{"compound": "SrAl2PbO6", "space_group": "P4/mmm", "method": "PET-OMAD-S (machine-learned potential)", "unit cell volume [Å³]": 107.5, "number of formula units Z": 1, "volume per atom [Å³]": 10.75}